When HfPtAg in P4/nmm is calculated with r2SCAN meta-GGA, the density of electronic states at ε_F is 0.28 per eV per atom.
When SrCa₁₂Zn₆ in Im3̄ is calculated with r2SCAN meta-GGA, the density of electronic states at ε_F is 0.76 per eV per atom.
When BaIrGe2 in Cmcm is calculated with r2SCAN meta-GGA, the density of electronic states at ε_F is 0.51 per eV per atom.
We ran r2SCAN meta-GGA on Mn₂Fe₂Co₂GaAl in P4̄m2 and found that its density of electronic states at ε_F is 0.59 per eV per atom.
We ran r2SCAN meta-GGA on Mg₂PdSn₂ in C2/m and found that its density of electronic states at ε_F is 0.33 per eV per atom.
When Y₁₀Ga₃Sb₃ in P6̄2m is calculated with r2SCAN meta-GGA, the density of electronic states at ε_F is 0.46 per eV per atom.
We ran r2SCAN meta-GGA on Ta₆CN in P3̄1c and found that its density of electronic states at ε_F is 0.79 per eV per atom.
When SrYRu₂Si₂ in P4mm is calculated with r2SCAN meta-GGA, the density of electronic states at ε_F is 0.64 per eV per atom.
We ran r2SCAN meta-GGA on ZrTiSbP in P6̄m2 and found that its density of electronic states at ε_F is 0.30 per eV per atom.
We ran r2SCAN meta-GGA on Mn₃NiRh₁₂ in P4/mmm and found that its density of electronic states at ε_F is 1.10 per eV per atom.
We ran r2SCAN meta-GGA on ZrIn₂ in I4₁/amd and found that its density of electronic states at ε_F is 0.32 per eV per atom.
When FeCrSe₄ in C2/m is calculated with r2SCAN+rVV10, the density of electronic states at ε_F is 0.35 per eV per atom.
When YCo₂Al₂ in I4/mmm is calculated with r2SCAN meta-GGA, the density of electronic states at ε_F is 0.18 per eV per atom.
We ran r2SCAN+rVV10 on Y5CoTe2 in Pnma and found that its density of electronic states at ε_F is 0.62 per eV per atom.
When Ti₂Nb₂Co in I4/mmm is calculated with r2SCAN meta-GGA, the density of electronic states at ε_F is 0.88 per eV per atom.
We ran r2SCAN meta-GGA on Zr₂Pt₉Au in P4/mmm and found that its density of electronic states at ε_F is 0.64 per eV per atom.
We ran r2SCAN meta-GGA on Sr₂Rh₃ZnSn₄ in P4̄m2 and found that its density of electronic states at ε_F is 0.63 per eV per atom.
We ran r2SCAN meta-GGA on Ta₃SnB₂ in P6₃/mmc and found that its density of electronic states at ε_F is 0.29 per eV per atom.
When Y₃Co₇Zn₂ in R3̄m is calculated with r2SCAN meta-GGA, the density of electronic states at ε_F is 0.49 per eV per atom.
When Y₃AgAl₃Si₂ in P6̄2m is calculated with r2SCAN meta-GGA, the density of electronic states at ε_F is 0.42 per eV per atom.
We ran r2SCAN meta-GGA on Nb4MoGe3 in I4/mcm and found that its density of electronic states at ε_F is 0.60 per eV per atom.
We ran r2SCAN meta-GGA on Rh₄Sb₃As in Pm and found that its density of electronic states at ε_F is 0.40 per eV per atom.
When CuRuO4 in Pnc2 is calculated with r2SCAN+U, the density of electronic states at ε_F is 0.37 per eV per atom.
When ScMgB in R3̄m is calculated with r2SCAN meta-GGA, the density of electronic states at ε_F is 0.66 per eV per atom.